PET-OMat-S (machine-learned potential) gives Pd4In (space group P-6m2) a unit cell volume of 166.7 Å³ and a number of formula units Z of 2.
PET-MAD-S 1.6 (machine-learned potential) predicts that trigonal Mg<sub>4</sub>Zn<sub>4</sub>S<sub>5</sub>Se<sub>3</sub> (space group P3m1, #156) has a unit cell volume of 357.5 Å³ and a number of atoms in the cell of 16.